Computed values

Crystal & Symmetry & System & Functional & Result & experimental value \\
\hline
Y$_2$ZnN$_2$S & R$\bar{3}$m & temperature: 300 & Boltzmann equation in r2SCAN & average lattice thermal conductivity at 300 K (r2SCAN) 18.7 W/m-K & - \\
CuZn2GaS4 & I-4 & temperature: 300 & Boltzmann equation in r2SCAN & average lattice thermal conductivity at 300 K (r2SCAN) 16.1 W/m-K; lattice thermal conductivity along the least conductive direction at 300 K (BTE, r2SCAN) 16.02 W/m-K; κ$_{ph}$ anisotropy ratio (max/min, 300 K, r2SCAN-BTE) 1.01; average relative linewidth ⟨Γ/ω⟩ at 300 K from the r2SCAN phonon Boltzmann equation 2.1 %; coherence fraction κ$_C$/(κ$_P$ + κ$_C$) at 300 K from r2SCAN BTE calculations 1 % & - \\
perovskite YGaO3 & Pnma & temperature: 300 & Boltzmann equation in r2SCAN & average lattice thermal conductivity at 300 K (r2SCAN) 7.1 W/m-K & - \\
layered LiRhO2 & R-3m & temperature: 300 & Boltzmann equation in r2SCAN & average lattice thermal conductivity at 300 K (r2SCAN) 6.4 W/m-K; lattice thermal conductivity along the least conductive direction at 300 K (BTE, r2SCAN) 2.84 W/m-K; κ$_{ph}$ anisotropy ratio (max/min, 300 K, r2SCAN-BTE) 2.88; average relative linewidth ⟨Γ/ω⟩ at 300 K from the r2SCAN phonon Boltzmann equation 6.2 %; coherence fraction κ$_C$/(κ$_P$ + κ$_C$) at 300 K from r2SCAN BTE calculations 5 % & - \\
anatase titania & - & temperature: 300 & Boltzmann equation in r2SCAN & average lattice thermal conductivity at 300 K (r2SCAN) 10.4 W/m-K & TiO2 (anatase, I41/amd): thermal conductivity 5.7 W/(m K) (300 nm polycrystalline sputtered film, through-thickness, electrical conductivity below 3 S/m, pulsed light heating thermoreflectance) \\
thorium nitride fluoride (ThNF) & R$\bar{3}$m & temperature: 300 & Boltzmann equation in r2SCAN & average lattice thermal conductivity at 300 K (r2SCAN) 8.4 W/m-K & - \\
hexagonal lithium zinc antimonide & - & - & Boltzmann equation in r2SCAN & average lattice thermal conductivity at 300 K (r2SCAN) 2.1 W/m-K; κ$_{ph}$ anisotropy ratio (max/min, 300 K, r2SCAN-BTE) 1.19; lattice thermal conductivity along the least conductive direction at 300 K (BTE, r2SCAN) 1.97 W/m-K; average relative linewidth ⟨Γ/ω⟩ at 300 K from the r2SCAN phonon Boltzmann equation 6.3 % & - \\
CuBe$_2$BS$_4$ & P$\bar{4}$2$_1$m & temperature: 300 & Boltzmann equation in r2SCAN & average lattice thermal conductivity at 300 K (r2SCAN) 14.5 W/m-K; lattice thermal conductivity along the least conductive direction at 300 K (BTE, r2SCAN) 14.43 W/m-K; κ$_{ph}$ anisotropy ratio (max/min, 300 K, r2SCAN-BTE) 1.02; average relative linewidth ⟨Γ/ω⟩ at 300 K from the r2SCAN phonon Boltzmann equation 0.9 %; coherence fraction κ$_C$/(κ$_P$ + κ$_C$) at 300 K from r2SCAN BTE calculations 3 % & - \\
TlP$_2$N$_3$F$_2$ & Fdd2 & temperature: 300 & Boltzmann equation in r2SCAN & average lattice thermal conductivity at 300 K (r2SCAN) 2.41 W/m-K; lattice thermal conductivity along the least conductive direction at 300 K (BTE, r2SCAN) 2.22 W/m-K; κ$_{ph}$ anisotropy ratio (max/min, 300 K, r2SCAN-BTE) 1.20; average relative linewidth ⟨Γ/ω⟩ at 300 K from the r2SCAN phonon Boltzmann equation 2.6 %; coherence fraction κ$_C$/(κ$_P$ + κ$_C$) at 300 K from r2SCAN BTE calculations 12 % & - \\
scheelite-type sodium perrhenate & - & temperature: 300 & Boltzmann equation in r2SCAN & average lattice thermal conductivity at 300 K (r2SCAN) 0.92 W/m-K; lattice thermal conductivity along the least conductive direction at 300 K (BTE, r2SCAN) 0.86 W/m-K; κ$_{ph}$ anisotropy ratio (max/min, 300 K, r2SCAN-BTE) 1.10; coherence fraction κ$_C$/(κ$_P$ + κ$_C$) at 300 K from r2SCAN BTE calculations 26 % & - \\
gudmundite (FeSbS) & - & - & Boltzmann equation in r2SCAN & average lattice thermal conductivity at 300 K (r2SCAN) 16.5 W/m-K & - \\
Na$_2$TlYO$_4$ & P2/m & temperature: 300 & Boltzmann equation in r2SCAN & average lattice thermal conductivity at 300 K (r2SCAN) 4.09 W/m-K & - \\
CaH2 & Fm-3m & temperature: 300 & Boltzmann equation in r2SCAN & average lattice thermal conductivity at 300 K (r2SCAN) 22.2 W/m-K; lattice thermal conductivity along the least conductive direction at 300 K (BTE, r2SCAN) 22.16 W/m-K; κ$_{ph}$ anisotropy ratio (max/min, 300 K, r2SCAN-BTE) 1.00; average relative linewidth ⟨Γ/ω⟩ at 300 K from the r2SCAN phonon Boltzmann equation 2.7 %; coherence fraction κ$_C$/(κ$_P$ + κ$_C$) at 300 K from r2SCAN BTE calculations 1 % & - \\
KLiO & P4/nmm & temperature: 300 & Boltzmann equation in r2SCAN & average lattice thermal conductivity at 300 K (r2SCAN) 3.7 W/m-K & - \\
lanthanum arsenate (LaAsO$_4$) & I4$_1$/a & temperature: 300 & Boltzmann equation in r2SCAN & average lattice thermal conductivity at 300 K (r2SCAN) 6.3 W/m-K & - \\